{"compound": "YCrO3 (yttrium orthochromite)", "space_group": "R-3c", "system": "same cell size and shape as LaCrO3", "method": "r2SCAN meta-GGA", "wavenumber of the lowest-lying optical phonon at the Brillouin zone centre (negative if imaginary) [cm-1]": -133.4}
{"compound": "CuRu3", "space_group": "Pmmm", "method": "HSE06 hybrid DFT", "wavenumber of the lowest-lying optical phonon at the Brillouin zone centre (negative if imaginary) [cm-1]": 123.8}
{"compound": "Al4Co3Ir", "space_group": "P4/mmm", "method": "HSE06 hybrid DFT", "wavenumber of the lowest-lying optical phonon at the Brillouin zone centre (negative if imaginary) [cm-1]": 107.9}
{"compound": "AgY2", "space_group": "I4/mcm", "method": "HSE06 hybrid DFT", "wavenumber of the lowest-lying optical phonon at the Brillouin zone centre (negative if imaginary) [cm-1]": 57.24}
{"compound": "LiC2HO2", "space_group": "P-1", "system": "-1.5% uniaxial strain along [100]", "method": "GGA-PBEsol", "wavenumber of the lowest-lying optical phonon at the Brillouin zone centre (negative if imaginary) [cm-1]": 98.79, "mean high-frequency relative permittivity": 2.806, "isotropically averaged refractive index n(λ → ∞)": 1.675}
{"compound": "AlCoSi", "space_group": "P21/m", "system": "P = 3 GPa", "method": "DFT-LDA", "wavenumber of the lowest-lying optical phonon at the Brillouin zone centre (negative if imaginary) [cm-1]": 188.3}
{"compound": "SrBaNa2Sb2", "space_group": "P-4m2", "method": "N12", "wavenumber of the lowest-lying optical phonon at the Brillouin zone centre (negative if imaginary) [cm-1]": 52.50}
{"compound": "SnGeSe4", "space_group": "C2/m", "system": "+0.75% equibiaxial strain in (100)", "method": "rVV10", "wavenumber of the lowest-lying optical phonon at the Brillouin zone centre (negative if imaginary) [cm-1]": 54.77}
{"compound": "ScZnRhO4", "space_group": "Imma", "method": "r2SCAN meta-GGA", "wavenumber of the lowest-lying optical phonon at the Brillouin zone centre (negative if imaginary) [cm-1]": 124.0}
{"compound": "SrSiO3", "space_group": "Pm-3m", "method": "r2SCAN meta-GGA", "wavenumber of the lowest-lying optical phonon at the Brillouin zone centre (negative if imaginary) [cm-1]": 256.3, "mean phonon thermal conductivity κ_ph at a temperature of 300 K [W/(m K)]": 17.22, "orientation-averaged phonon thermal conductivity at 300 K for isotopically pure material [W/(m K)]": 17.33}
{"compound": "HgCd2MgS4", "space_group": "Pm", "system": "-2.4% strain applied along the [001] axis", "method": "r2SCAN meta-GGA", "wavenumber of the lowest-lying optical phonon at the Brillouin zone centre (negative if imaginary) [cm-1]": 29.48, "mean high-frequency relative permittivity": 5.497, "isotropically averaged refractive index n(λ → ∞)": 2.345}
{"compound": "Ag2CaSe2", "space_group": "P-3m1", "method": "PET-OMAD-S+D3(BJ) (machine-learned potential)", "wavenumber of the lowest-lying optical phonon at the Brillouin zone centre (negative if imaginary) [cm-1]": 68.15}
{"compound": "Ba4SeTe3", "space_group": "Pmmm", "system": "-2.4% equibiaxial strain in (001)", "method": "r2SCAN meta-GGA", "wavenumber of the lowest-lying optical phonon at the Brillouin zone centre (negative if imaginary) [cm-1]": 39.24, "mean high-frequency relative permittivity": 5.301, "isotropically averaged refractive index n(λ → ∞)": 2.302}
{"compound": "chalcopyrite silver aluminium diselenide", "system": "-1% strain applied along the [001] axis", "method": "GGA-PBEsol", "wavenumber of the lowest-lying optical phonon at the Brillouin zone centre (negative if imaginary) [cm-1]": 23.84}
{"compound": "WRu2Ni", "space_group": "P4/mmm", "method": "MACE-MPA-0 (machine-learned potential)", "wavenumber of the lowest-lying optical phonon at the Brillouin zone centre (negative if imaginary) [cm-1]": 117.9}
{"compound": "K3ClI2", "space_group": "P-3m1", "method": "GGA-PBEsol", "wavenumber of the lowest-lying optical phonon at the Brillouin zone centre (negative if imaginary) [cm-1]": 44.79, "mean high-frequency relative permittivity": 2.809, "isotropically averaged refractive index n(λ → ∞)": 1.676, "optical birefringence (extraordinary minus ordinary)": -0.013}
{"compound": "Nb2ScLuO8", "space_group": "I-4m2", "system": "same cell size and shape as LuScV2O8", "method": "MACE-MPA-0 (machine-learned potential)", "wavenumber of the lowest-lying optical phonon at the Brillouin zone centre (negative if imaginary) [cm-1]": -56.66}
{"compound": "TiHf2S5Se", "space_group": "Cm", "method": "r2SCAN+D3(BJ)", "wavenumber of the lowest-lying optical phonon at the Brillouin zone centre (negative if imaginary) [cm-1]": 40.78}
{"compound": "AlIn7Sb8", "space_group": "R3m", "method": "r2SCAN meta-GGA", "wavenumber of the lowest-lying optical phonon at the Brillouin zone centre (negative if imaginary) [cm-1]": 19.23, "mean phonon thermal conductivity κ_ph at a temperature of 300 K [W/(m K)]": 11.11, "lattice contribution to the thermal conductivity normal to the c axis at 300 K [W/(m K)]": 11.98, "lattice thermal conductivity in the c direction at 300 K [W/(m K)]": 9.378, "orientation-averaged phonon thermal conductivity at 300 K for isotopically pure material [W/(m K)]": 11.18}
{"compound": "Ag3Zr2Ge", "space_group": "Pmm2", "system": "same cell size and shape as Zr2Zn3Ge", "method": "MACE-MPA-0 (machine-learned potential)", "wavenumber of the lowest-lying optical phonon at the Brillouin zone centre (negative if imaginary) [cm-1]": -54.78}
{"compound": "Co3NbB2", "space_group": "P6/mmm", "method": "GGA-PBEsol", "wavenumber of the lowest-lying optical phonon at the Brillouin zone centre (negative if imaginary) [cm-1]": 114.4}
{"compound": "Cd2SSe", "space_group": "R3m", "method": "r2SCAN meta-GGA", "wavenumber of the lowest-lying optical phonon at the Brillouin zone centre (negative if imaginary) [cm-1]": 37.20, "mean phonon thermal conductivity κ_ph at a temperature of 300 K [W/(m K)]": 9.214, "lattice contribution to the thermal conductivity normal to the c axis at 300 K [W/(m K)]": 8.827, "lattice thermal conductivity in the c direction at 300 K [W/(m K)]": 9.986, "orientation-averaged phonon thermal conductivity at 300 K for isotopically pure material [W/(m K)]": 9.505}
{"compound": "Sc6YInO12", "space_group": "R-3", "system": "on the lattice of Sc6YGaO12", "method": "GGA-PBEsol", "wavenumber of the lowest-lying optical phonon at the Brillouin zone centre (negative if imaginary) [cm-1]": 102.8}
{"compound": "InSbSSe2", "space_group": "P3m1", "system": "+4.5% [11-20]/[1-100] shear strain", "method": "HSE06+D3(BJ)", "wavenumber of the lowest-lying optical phonon at the Brillouin zone centre (negative if imaginary) [cm-1]": 39.44}